{"formula": "monoclinic AlNa₃F₆", "xc": "r²SCAN+D4", "unit cell volume (Z = 2) [Å³]": 228.8}
{"formula": "YbSiO₃", "sg": "No. 15", "xc": "r²SCAN", "unit cell volume (Z = 12) [Å³]": 807.0}
{"formula": "intermetallic NbAgCuAl", "sg": "No. 99", "xc": "GGA-PBEsol", "unit-cell volume (Z = 1) [Å³]": 59.83}
{"formula": "FePtO2", "sg": "R-3m", "xc": "r²SCANh", "conventional cell volume (hexagonal axes, Z = 3) [Å³]": 137.4, "volume per atom [Å³]": 11.45}